BaCdPCl (R3m) by PET-MAD-S 1.6 (machine-learned potential) => volume of the conventional unit cell (hexagonal axes, 12 atoms) 355.4 Å³, volume per atom 29.62 Å³